{"compound": "rock-salt VN", "space_group": "Fm-3m", "method": "DFT (PBE)", "conventional cell volume (8 atoms) [Å³]": 69.83}
{"compound": "Rb₂PdS₂ (rubidium palladium sulfide)", "space_group": "No. 71", "method": "SCAN+rVV10", "conventional cell volume [Å³]": 257.8, "number of atoms in the cell": 10}
{"compound": "ZnCd₃S₄ (zinc cadmium sulfide)", "space_group": "No. 121", "method": "DFT (PBEsol)", "conventional cell volume (16 atoms) [Å³]": 370.1}
{"compound": "Cu₂GaAlTe₄ (copper gallium aluminum telluride)", "space_group": "No. 42", "method": "DFT (PBEsol)", "conventional cell volume [Å³]": 858.6, "number of formula units Z": 4}